r²SCAN+rVV10 run on In19Se18 [P-6m2, no. 187] finished: volume = 32.0 Å³/atom
DFT (r2SCAN) run on La4ZnIn3 [P4/mmm, no. 123] finished: volume = 29.8 Å³/atom
DFT (r2SCAN) run on K2PtBr4 [P4/mmm, no. 123] finished: volume = 34.0 Å³/atom
hybrid DFT (HSE06) run on TaGeW2Si2 [Amm2] finished: volume = 15.0 Å³/atom
r²SCAN+rVV10 run on La6Sb2As3Te [C2/m, no. 12] finished: volume = 31.8 Å³/atom
revTPSS run on VCrMn2Fe2Ge2 [R3m] finished: volume = 11.2 Å³/atom
DFT-PBEsol run on ordered Cd0.6Zn0.4Se0.2Te0.8 [I-4m2, no. 119] finished: volume = 30.3 Å³/atom
MACE-MPA-0 (machine-learned potential) run on Nb4AlB [P4/mcc, no. 124] finished: volume = 15.9 Å³/atom
DFT (r2SCAN) run on La2CuPN [P21/m, no. 11] finished: volume = 20.1 Å³/atom
DFT (r2SCAN) run on Mg3Ir8B6 [Fmmm, no. 69] finished: volume = 12.9 Å³/atom
hybrid DFT (HSE06) run on CaPt2Zn3 [P6/mmm] finished: volume = 17.7 Å³/atom
DFT-PBEsol run on Ir21AlCd2 [Immm, no. 71] finished: volume = 14.4 Å³/atom
HSE06+D3 run on ClF [P21/c, no. 14] finished: volume = 21.4 Å³/atom
r²SCAN+rVV10 run on K3Li3MgBr8 [R-3m, no. 166] finished: volume = 27.8 Å³/atom
DFT (r2SCAN) run on Sc8C3OSe4 [R-3m, no. 166] finished: volume = 16.0 Å³/atom
PBEsol+U run on MnGe3SSe3 [Cm] (remark: not the ground state) finished: volume = 20.8 Å³/atom
DFT (r2SCAN) run on K3HCl2 [P-3m1, no. 164], -0.75% uniaxial strain parallel to [11-20] finished: volume = 28.5 Å³/atom
DFT (r2SCAN) run on Ca2Rh2Sn [C2/c, no. 15] finished: volume = 22.1 Å³/atom
DFT (r2SCAN) run on AcSnSbO6 [P-31c] finished: volume = 15.0 Å³/atom
DFT (r2SCAN) run on LaCu2SnSb [P4/nmm, no. 129] finished: volume = 21.5 Å³/atom
DFT (r2SCAN) run on Zr3Si21N32 [P-6, no. 174] finished: volume = 10.8 Å³/atom
DFT (r2SCAN) run on La6IrO12 [R-3, no. 148], +1.6% uniaxial strain parallel to [0001] finished: volume = 16.1 Å³/atom
WC run on SrAl2Y [Fm-3m, no. 225] finished: volume = 25.8 Å³/atom
DFT (r2SCAN) run on LiPbRu2O8 [C2/m, no. 12] finished: volume = 15.1 Å³/atom